monoclinic Gd(SH)₂Cl (space group P2₁/m, monoclinic) was studied in r2SCAN+rVV10, where its E_hull equals 0.0 meV per atom, its E_coh equals 4.09 eV atom⁻¹ and its mass per unit volume equals 4.11 g cm⁻³.

monoclinic MgZr₄O₉ (space group C2/m, monoclinic) was studied in r2SCAN, where its E_hull equals 64 meV per atom, its E_coh equals 7.14 eV atom⁻¹ and its mass per unit volume equals 5.36 g cm⁻³.

Within r2SCAN+U+rVV10, monoclinic Pu₂VCl₈ (space group C2/m, monoclinic) is found to have an E_hull of 44 meV per atom, a mass per unit volume of 4.94 g cm⁻³ and a spin-orbit-corrected formation energy per atom of -2.150 eV atom⁻¹.

Within r2SCAN, monoclinic Sm(OH)₂F (space group P2₁/m, monoclinic) (remark: 4f levels left out) is found to have an E_hull of 0.0 meV per atom and a mass per unit volume of 5.50 g cm⁻³.

TlZnSnBr5 (space group C2/c) was studied in r2SCAN+rVV10, where its E_hull equals 56 meV per atom, its E_coh equals 2.75 eV atom⁻¹, its mass per unit volume equals 4.84 g cm⁻³ and its spin-orbit-corrected formation energy per atom equals -0.860 eV atom⁻¹.

Within r2SCAN+rVV10, rhombohedral Rb₄NiAs₂ (space group R-3m, rhombohedral) is found to have an E_hull of 21 meV per atom, an E_coh of 2.45 eV atom⁻¹ and a mass per unit volume of 3.40 g cm⁻³.

Within r2SCAN+U, MnSnO4 (space group I41md) is found to have an E_hull of 65 meV per atom, a mass per unit volume of 6.15 g cm⁻³ and a spin-orbit-corrected formation energy per atom of -1.839 eV atom⁻¹.

Within r2SCAN, Cs2C2O4 (space group P21/c) is found to have an E_hull of 19 meV per atom, an E_coh of 5.17 eV atom⁻¹ and a mass per unit volume of 3.79 g cm⁻³.

Within r2SCAN+rVV10, monoclinic Fr₃Rb₂Br₅ (space group C2/m, monoclinic) is found to have an E_hull of 41 meV per atom, a mass per unit volume of 4.50 g cm⁻³ and a spin-orbit-corrected formation energy per atom of -1.947 eV atom⁻¹.

Within r2SCAN+rVV10, triclinic RbKSiOSeS (space group P-1, triclinic) is found to have an E_hull of 35 meV per atom, an E_coh of 4.26 eV atom⁻¹ and a mass per unit volume of 2.95 g cm⁻³.

monoclinic Y₂ZnTiO₆ (space group P2₁/c, monoclinic) was studied in r2SCAN, where its E_hull equals 24 meV per atom, its E_coh equals 6.44 eV atom⁻¹ and its mass per unit volume equals 5.65 g cm⁻³.

Cu2SiTe2Se (space group Cmc21) was studied in r2SCAN, where its E_hull equals 65 meV per atom, its E_coh equals 3.41 eV atom⁻¹, its mass per unit volume equals 5.61 g cm⁻³ and its spin-orbit-corrected formation energy per atom equals -0.152 eV atom⁻¹.